r2SCAN+U predicts that FeLi2O3 [C2/m, #12] has a Fe–O nearest-neighbor distance of 1.82 Å and a Li–O nearest-neighbor distance of 2.00 Å.

hybrid DFT (HSE06) predicts that the (Mg_Si–Hf_Si) defect complex in β-Si3N4 has a M_tot (q = 0) of 0 μB, a M_tot (q = -1) of 1 μB and a M_tot (q = -2) of 0 μB.

QSGW with the vertex gives Ca6Ge2O [P21/c, #14] an E_g (QSGW with vertex corrections) of 1.05 eV and a minimum direct band gap from QSGW with vertex corrections of 1.32 eV.

DFT (r2SCAN) gives CuPd3Ba3 [C2/m, #12] a 5p orbital population per Ba atom (occupied states) of 6.0, a centre of gravity of the occupied Ba 5p states with respect to the Fermi energy of -13.94 eV, a 4d orbital population per Pd atom (occupied states) of 9.7, a centre of gravity of the occupied Pd 4d states with respect to the Fermi energy of -2.59 eV, a 3d orbital population per Cu atom (occupied states) of 9.8 and a centre of gravity of the occupied Cu 3d states with respect to the Fermi energy of -2.57 eV.

DFT-PBEsol predicts that ZnRuZrHf [I4/mmm, #139] (keeping the HfNbRuZn lattice) has an average DOS within approximately ±0.2 eV of the Fermi level of 0.383 states/eV per atom.

r2SCAN with HSE06 band edges predicts that Si on Sn's site in SrSnSi3O9 [P-6c2] (in the growth that favours it most) has an E_form at the VBM (q = 0) of 1.02 eV.

r2SCAN+U gives Mn2YCaO6 [Pmn21, #31] a plasma energy ħω_p of 2.60 eV, a root-mean-square Fermi velocity of 4.33 ×10⁵ m/s, an electrical resistivity times electron MFP of 33.9 ×10⁻¹⁶ Ω m², a lowest free-carrier plasma energy of 2.23 eV, a largest principal plasma frequency of 2.80 eV and a product of bulk resistivity and mean free path (ρ_0λ) along the optimal axis of 29.5 ×10⁻¹⁶ Ω m².

DFT (r2SCAN) gives Hg2Fr3F9 [P-3m1, #164] an average electron effective mass of 2.50 m_0.

hybrid DFT (HSE06) gives Rb2UPuSe4 [P2/m] a calculated direct band gap of 0.83 eV.

DFT (r2SCAN) gives Rh6Mg5Ca [Immm, #71] a Ca 3d partial density of states at the Fermi level per eV per Ca atom of 0.19 and a Rh 4d partial density of states at the Fermi level per eV per Rh atom of 0.62.

DFT-PBEsol predicts that In6Ir4Ba [I-42m, #121] (remark: without LO-TO splitting) has an ω_max(Γ) of 218 cm^-1.

DFT (r2SCAN) gives RuSr3O6 [R-3, #148] (remark: without LO-TO splitting) an ω_max(Γ) of 684 cm^-1.

r2SCAN+rVV10 gives a-Si0.586C0.241N0.172:H (13 at.% H, 2.253 g/cm3) (remark: a learned potential made the glass) an average Born effective charge of C of -2.60 e, an average Born effective charge of H of -0.52 e, an average Born effective charge of N of -2.88 e and an average Born effective charge of Si of 2.05 e.

RPA@r2SCAN predicts that NiCuNbMg [F-43m, #216] has a formation energy per atom of -0.04 eV per atom.

HSE06 with spin–orbit coupling predicts that electrons in perovskite YGaO3 [Pnma] has a maximum power factor per unit relaxation time (PF/τ) at 300 K of 2.8 ×10¹⁰ W/(m K² s), a maximum power factor per unit relaxation time (PF/τ) at 600 K of 7.7 ×10¹⁰ W/(m K² s) and a maximum power factor per unit relaxation time (PF/τ) at 900 K of 14 ×10¹⁰ W/(m K² s).

r2SCAN+rVV10 gives PuAgCsS3 [Cmcm, #63] a main component V_zz of the EFG tensor at Cs of 7.37 ×10²¹ V/m², an EFG asymmetry parameter η at the Cs site of 0.11, a Cs NQCC (absolute value) of 0.611 MHz, a maximum cesium nuclear quadrupole resonance (NQR) frequency of 0.131 MHz, a main component V_zz of the EFG tensor at Ag of -4.30 ×10²¹ V/m² and an EFG asymmetry parameter η at the Ag site of 0.29.

r2SCAN+U predicts that FeBi3O6 [Cmc21, #36] has a Fe–O nearest-neighbor distance of 1.87 Å and a Bi–O nearest-neighbor distance of 2.17 Å.

r2SCAN+rVV10 gives amorphous aluminum silicon lithium strontium oxide (Si/(Al+Si+Li+Sr) = 0.28, Li/(Al+Si+Li+Sr) = 0.11, Sr/(Al+Si+Li+Sr) = 0.08) (remark: a learned potential made the glass) a mass per unit volume of 2.85 g/cm^3.

DFT (LDA) gives Vac_Li[0] in full-Heusler Ga2RhLi (supercell of 64 atoms) an average DOS within approximately ±0.4 eV of the Fermi level of 0.385 states/eV per atom.

DFT (r2SCAN) gives Zr7Hf3 [Immm, #71] a formation energy per atom of 0.06 eV per atom.

DFT (r2SCAN) predicts that Al4CoBaSi2 [P4/mmm, #123] has an average QTAIM charge of Ba of 1.10 e, an average QTAIM charge of Co of -3.59 e, an average QTAIM charge of Al of 1.53 e and an average QTAIM charge of Si of -1.82 e.

hybrid DFT (HSE06) gives AlTa8 [I4/mmm, #139] an average DOS within approximately ±0.2 eV of the Fermi level of 0.725 states/eV per atom.

r2SCAN with HSE06 band edges gives a CaSc electrode on Al2O3 (remark: a learned potential made the glass; doubtful) a p-type Schottky barrier of 5.13 eV.

DFT (r2SCAN) predicts that U2SbO2 [I4/mmm, #139] has an O NQCC (absolute value) of 0.293 MHz and a maximum oxygen nuclear quadrupole resonance (NQR) frequency of 0.088 MHz.